Simulation summary

## magnesium zirconium nitride MgZr$_4$N$_5$ (I4/m, no. 87), (001) facet
r2SCAN results
workfunction: 2.02 eV